Calculated properties

[PBE] Y2MgAu2 (P4/mbm), wavelength: 633, thickness: 10: plasma energy (minimum over polarisation directions) = 3.86 eV, lowest plasmon energy ħω_pl = 11.87 eV, L* value = 79, photon-energy span of the hyperbolic band = 0.00 eV
[r2SCAN] cubic CaTaN2 (Fd-3m): plasma energy (minimum over polarisation directions) = 4.27 eV, planar-surface αs = 50 %, visible light transmission (VLT) at 200 nm film thickness = 2 %, second-highest principal plasma energy divided by the highest = 1
[PBE] rhombohedral Sn2TaS2 (R3m), wavelength: 633, thickness: 10: plasma energy (minimum over polarisation directions) = 3.94 eV, R at 633 nm = 61 %, plasmonic FOM (−Re ε/Im ε) at 633 nm = 0.56, L* value = 80, colour coordinate a* = 5, CIELAB b* = 5
[r²SCAN+rVV10] NaCaIn2Se4 (I-4m2): plasma energy (minimum over polarisation directions) = 1.49 eV, planar-surface αs = 68 %, plasmonic FOM (−Re ε/Im ε) at 633 nm = 0.00, R at 633 nm = 25 %